DFT results

formula, symmetry, theory, result
rubidium manganese oxide RbMnO2, #122, DFT (PBE), unit-cell volume 271.8 Å³; number of formula units Z 4
Co3Fe, R-3m, CHGNet 0.3.0 (machine-learned potential), unit-cell volume (hexagonal axes) 130.2 Å³; number of atoms in the cell 12
mercury magnesium telluride Hg2MgTe3, #164, PBEsol+D3(BJ), unit-cell volume 154.5 Å³; number of formula units Z 1
cubic perovskite cesium cadmium bromide, #221, PET-OMat-S+D3(BJ) (machine-learned potential), unit-cell volume 170.4 Å³; number of atoms in the cell 5
intermetallic Hf2RuPt, #63, r2SCAN meta-GGA, unit-cell volume 286.2 Å³; number of formula units Z 4
B2 VMn, -, r2SCAN meta-GGA, unit-cell volume 26.34 Å³; number of formula units Z 1; volume per atom 13.17 Å³
cesium lithium zirconium fluoride CsLiZrF6, #149, r2SCAN meta-GGA, unit-cell volume 167.7 Å³; number of atoms in the cell 9; volume per atom 18.63 Å³
tungsten rhenium oxide W2ReO9, #65, DFT-LDA, unit-cell volume 318.6 Å³; number of atoms in the cell 24
platinum copper phosphide Pt5CuP, #123, MS1, unit-cell volume 101.0 Å³; number of formula units Z 1
Fe4SnSi3, R3, MACE-MPA-0 (machine-learned potential), unit-cell volume (hexagonal axes) 297.0 Å³; number of atoms in the cell 24
SrCaSi, Pnma, r2SCAN meta-GGA, unit-cell volume (12 atoms) 362.8 Å³
strontium bismuth telluride Sr4Bi2Te, #122, r2SCAN meta-GGA, unit-cell volume 1036 Å³; number of atoms in the cell 28